Calculated properties

crystal	symmetry	system	functional	remark	result
SrMnN2	No. 14	temp. 300 K	r2SCAN meta-GGA	-	cubic force at classical thermal amplitudes (% of harmonic) 18; four-phonon share of heat-carrying phonon scattering in per cent 9; Wigner coherence term as a percentage of total κL 13
bixbyite In2O3	-	complex formed by Zr incorporated on the In sublattice and Si incorporated on the In sublattice (Zr_In–Si_In)	HSE06 hybrid DFT	-	Eb for Si_In^• + Zr_In^• -> (Si_In–Zr_In)^•• (energy released on pairing) -0.04 eV
SrIr2Ge2	I4/mmm	-	r2SCAN meta-GGA	-	TCR at 300 K 0.35 % per K; volume resistivity at 77 K 3.2 μΩ-cm; ρ_wire (8 nm, 300 K, best of three axes) 25 μΩ-cm; current-weighted average electron MFP ⟨ℓ⟩ at 300 K 13 nm; Drude relaxation time at 300 K 17 fs; Wiedemann–Franz electronic thermal conductivity at 300 K 41 W m⁻¹ K⁻¹
film of P43212 zinc diphosphide (001) on R-3c ferric oxide (10-11)	-	-	r2SCAN+rVV10 with HSE06 band edges	-	valence-band offset (ZnP2 minus Fe2O3) 1.74 eV; conduction-band offset (ZnP2 minus Fe2O3) 0.42 eV
Ca2ZnAs2	No. 36	-	r2SCAN meta-GGA	-	second-order elastic constant C44 29.6 GPa; second-order elastic constant C55 41.4 GPa; second-order elastic constant C66 41.8 GPa
Rb2Nb3O5Cl7	No. 15	-	r2SCAN meta-GGA	-	Pugh's ductility index (B/G) 2.13; P-wave velocity VP 4.09 km s⁻¹; transverse acoustic velocity 2.20 km s⁻¹; average sound velocity 2.45 km s⁻¹; T_Debye 256 K; minimum lattice thermal conductivity 0.58 W m⁻¹ K⁻¹
NiRhSn4	I422	-	r2SCAN meta-GGA	-	incompressibility 111 GPa
film of Pm-3m rubidium auride (110) on P21/c hafnium oxide (10-1)	-	-	r2SCAN+rVV10 with HSE06 band edges	-	valence-band offset (RbAu minus HfO2) 3.60 eV; conduction-band offset (RbAu minus HfO2) -1.88 eV
LaHfIr2	No. 123	-	HISS	-	elastic stiffness c13 104.2 GPa; elastic stiffness c33 338.9 GPa; elastic stiffness c44 51.28 GPa; Poisson's ratio (Voigt–Reuss–Hill average) 0.304; isotropic aggregate VP 4.157 km s⁻¹; transverse elastic wave velocity in the polycrystal 2.204 km s⁻¹
F	No. 87	at p = 2 GPa	HSE06+D3(BJ)	-	computed minimum direct band gap 6.103 eV
LaAuOS	No. 67	temp. 600 K	r2SCAN meta-GGA	-	lattice thermal conductivity 1.9 W m⁻¹ K⁻¹; isotope-pure lattice thermal conductivity (LTC) 1.9 W m⁻¹ K⁻¹; κph with boundary scattering for 100 nm grains 1.6 W m⁻¹ K⁻¹; phonon thermal diffusivity Dph 0.90 mm²/s; volumetric heat capacity at constant volume 2.06 MJ/(m³ K); mode-heat-capacity-weighted average anharmonic linewidth as a percentage of frequency 6.5
PdAu12Ag3	No. 123	neutral vacant Au site (Va_Au) (site 5 of 5), supercell size: 32 atoms	TM	-	D(E) averaged from about 0.4 eV below to about 0.4 eV above EF 0.312 states/eV per atom
AlSi3N5	No. 11	-	r2SCAN meta-GGA	-	computed direct gap Eg^dir 3.23 eV
TiTeSe4	No. 74	-	r2SCAN+rVV10	-	second-order elastic constant C44 29.0 GPa; second-order elastic constant C55 29.7 GPa; second-order elastic constant C66 15.4 GPa
WO(PO4)	P212121	-	r2SCAN+U	-	absolute local spin moment on W including SOC 0.39 μB; net spin moment with SOC 0.97 μB per formula unit
Bi4Te4SeS	No. 10	-	GW (G0W0 from r2SCAN)	-	computed minimum direct band gap 0.699 eV
YScIr	No. 62	-	r2SCAN meta-GGA	-	reflectivity (450 nm) 48 %; reflectivity (550 nm) 43 %; reflectivity (633 nm) 47 %; reflectivity (650 nm) 48 %
ordered Hf0.5Zr0.5Cu3	No. 25	-	r2SCAN meta-GGA	-	intraband plasma frequency 4.16 eV; rms electron group velocity at EF 4.09 ×10⁵ m/s; product of resistivity and mean free path 12.4 ×10⁻¹⁶ Ω m²; ħω_p,min 3.54 eV; largest intraband plasma frequency 4.95 eV; product of resistivity and electron mean free path along the most favourable axis 8.62 ×10⁻¹⁶ Ω m²
Y2Rh2Pd	No. 127	-	r2SCAN meta-GGA	-	volume per atom 19.6 A^3/atom
CsKPbCl4	No. 107	-	r2SCAN+rVV10	-	volume per atom 36.6 A^3/atom
Hf2TaSn	No. 63	-	MS0	-	D(E) averaged from about 0.2 eV below to about 0.2 eV above EF 0.738 states/eV per atom
Ba3HoRu2O9	P63/mmc	-	r2SCAN meta-GGA	-	incompressibility 133 GPa
Rb3Cd2Br7	No. 139	-	r2SCAN+rVV10	-	computed direct gap Eg^dir 2.61 eV
V2MoCr	F-43m	-	HSE12s	without LO-TO splitting	highest Γ-point phonon frequency 334 cm^-1
Ta3Pd	Cmmm	-	EAM (force field)	doubtful: it relaxed to a cell whose proportions differ from the given one's by over 8%	minimum optical phonon frequency ω_min at the Γ point (imaginary modes negative) 41.37 cm^-1
Ti3Ir2Au	No. 123	-	r2SCAN meta-GGA	-	Ti 3d partial density of states at the Fermi level per eV per Ti atom 0.97; Ir 5d partial density of states at the Fermi level per eV per Ir atom 0.29; Au 5d partial density of states at the Fermi level per eV per Au atom 0.11
Sr2MgSnS5	No. 36	-	r2SCAN meta-GGA	-	Pugh's ductility index (B/G) 1.86; P-wave velocity VP 4.51 km s⁻¹; transverse acoustic velocity 2.53 km s⁻¹; average sound velocity 2.81 km s⁻¹; T_Debye 290 K; minimum lattice thermal conductivity 0.64 W m⁻¹ K⁻¹
HgZn4Se2Te3	No. 160	uniaxial [11-20] strain of -2.4%	Stillinger-Weber (force field)	-	volume per atom 26.7 A^3/atom
WCoBe	Imma	double counting: fixed, bands: r2scan, kelvin: 600	r2SCAN+DMFT at 600 K with a fixed double counting	-	magnetic-ion character at the poorer band edge in DMFT, set to 0 if gapless or if a wide band determines the gap 0.00 %
Y3WO7	No. 20	-	r2SCAN+U and HSE06	-	second-order elastic constant C11 200 GPa; second-order elastic constant C12 81.7 GPa; second-order elastic constant C13 117 GPa; second-order elastic constant C22 312 GPa; second-order elastic constant C23 123 GPa; second-order elastic constant C33 320 GPa
Y4CuAg2Al	R-3m	-	r2SCAN meta-GGA	-	CIELAB lightness L* 72; CIELAB a* 2; colour coordinate b* 5; CIE 1976 a,b chroma 5
Al2Si2O7	No. 12	-	r2SCAN meta-GGA	-	second-order elastic constant C44 135 GPa; second-order elastic constant C55 90.8 GPa; second-order elastic constant C66 62.7 GPa; second-order elastic constant C15 74.5 GPa; second-order elastic constant C25 -5.8 GPa; second-order elastic constant C35 -8.5 GPa